r2SCAN shifted to the HSE06 gap predicts that AuInO2 (R-3m) has a calculated onset above band gap of 2.25 eV, an onset of direct absorption at 10 per μm of 4.20 eV, a direct absorption at 589 nm of 0.00 per μm and an efficiency of an ideal solar cell 0.5 μm thick by direct absorption of 1.4 %.
r2SCAN shifted to the HSE06 gap predicts that ScGaS2 (P6_3/mmc) has a calculated onset above band gap of 1.64 eV, an onset of direct absorption at 10 per μm of 2.98 eV, a direct absorption at 589 nm of 0.045 per μm and an efficiency of an ideal solar cell 0.5 μm thick by direct absorption of 3.4 %.
r2SCAN+rVV10 shifted to the HSE06 gap predicts that LiPuH2Cl8 (P-1) has a calculated onset above band gap of 0.44 eV, an onset of direct absorption at 10 per μm of 2.98 eV, a direct absorption at 589 nm of 0.00 per μm and an efficiency of an ideal solar cell 0.5 μm thick by direct absorption of 7.1 %.
r2SCAN+rVV10 shifted to the HSE06 gap gives alpha-PtI4 a calculated onset above band gap of 0.12 eV, an onset of direct absorption at 10 per μm of 1.67 eV, a direct absorption at 589 nm of 52 per μm and an efficiency of an ideal solar cell 0.5 μm thick by direct absorption of 29.7 %.